Formula	Space group	System	Functional	Lowest optical phonon frequency at Γ (imaginary shown as negative) [cm⁻¹]
Au2AgGa	I4/mmm	constrained to the Pt2AgGa lattice	DFT-HSE06	87.85
HfTaNb2N4	P4mm	-	PET-OMat-S (machine-learned potential)	65.35